Computed values

Ac1 Se1 Te1 [P2_1/c, No. 14] by DFT-r2SCAN => net spin moment 0.00 μ_B/atom
antifluorite Mg2Sn [Fm-3m] by r2SCAN+rVV10 => net spin moment 0.00 μ_B/atom
Cu7Sn3S10 [C2] by DFT-PBE => net spin moment 0.00 μ_B/atom
Fe2 Mn2 Pt1 Zn1 [P4/nmm, No. 129] by DFT-r2SCAN => net spin moment 0.00 μ_B/atom
B2 NiSi by DFT-r2SCAN => net spin moment 0.00 μ_B/atom
BaCa3Si2O8 [P-3] by DFT-r2SCAN => net spin moment 0.00 μ_B/atom
Fe2S [Cmcm] by r2SCAN+rVV10 => net spin moment 1.94 μ_B/atom
F1 Na3 Te1 [P6_3/mmc, No. 194] by DFT-r2SCAN => net spin moment 0.00 μ_B/atom
B2 I1 Li3 [P6_3/mmc, No. 194] by DFT-r2SCAN => net spin moment 0.04 μ_B/atom
Ca1 O6 Pb1 Ti2 [Pmn2_1, No. 31] by r2SCAN+rVV10 => net spin moment 0.00 μ_B/atom
Li4 Mn3 O8 [F222, No. 22] by DFT-r2SCAN => net spin moment 0.00 μ_B/atom
Au1 Cs3 Ge4 [Pmmn, No. 59] by DFT-r2SCAN => net spin moment 0.00 μ_B/atom